Simulation summary

BLYP predicts that chromium trifluoride (space group R-3c) has a unit cell volume (hexagonal axes) of 315.6 Å³ and a number of formula units Z of 6.

r2SCAN meta-GGA gives ZrTeO5 (space group C2/c) a unit cell volume of 354.2 Å³, a number of formula units Z of 4 and a volume per atom of 12.65 Å³.

MACE-MPA-0 (machine-learned potential) predicts that Li2TaNbO6 (space group Amm2) has a unit cell volume (20 atoms) of 293.8 Å³ and a volume per atom of 14.69 Å³.

HSEsol predicts that Ti2GeC MAX phase has a unit cell volume (8 atoms) of 102.6 Å³ and a volume per atom of 12.82 Å³.

r2SCAN+rVV10 predicts that Tl2PbZrS4 (space group C2/c) has a unit-cell volume of 812.8 Å³ and a number of atoms in the cell of 32.

DFT (PBEsol) predicts that NiY2O4 (space group I4/mmm) (remark: doubtful) has a conventional cell volume of 160.6 Å³, a number of atoms in the cell of 14 and a volume per atom of 11.47 Å³.

HSE06+D3 gives indium monoselenide (space group R3m) a volume of the unit cell (hexagonal axes, Z = 6) of 337.3 Å³.

DFT (PBE) gives Zr2Ti3N5 (space group R-3m) a unit cell volume (hexagonal axes) of 318.8 Å³ and a number of formula units Z of 3.

r2SCAN meta-GGA predicts that BaZnO (space group I4/mmm) has a conventional cell volume (156 atoms) of 2986 Å³ and a volume per atom of 19.14 Å³.

DFT (PBEsol) predicts that aluminum antimonate (space group P3221) has a conventional cell volume of 276.2 Å³ and a number of formula units Z of 3.

CHGNet 0.3.0 (machine-learned potential) gives beta-sodium disulfide (space group P63/mmc) a unit-cell volume of 185.0 Å³ and a number of atoms in the cell of 8.

DFT (PBEsol) gives C15 ZrFe2 (space group Fd-3m) a cell volume (Z = 8) of 331.2 Å³.

DFT-LDA gives lonsdaleite (C) (space group P63/mmc) a unit-cell volume of 22.21 Å³ and a number of atoms in the cell of 4.

r2SCAN meta-GGA predicts that Li2SiO3 (space group Cmc21) has a volume of the unit cell of 234.0 Å³, a number of formula units Z of 4 and a volume per atom of 9.750 Å³.

r2SCAN meta-GGA gives AgV2O6 (space group P-1) a cell volume V of 104.3 Å³ and a number of formula units Z of 1.

PBE+D3 gives BaCaMg4As4 (space group P2/m) a cell volume V (10 atoms) of 249.8 Å³.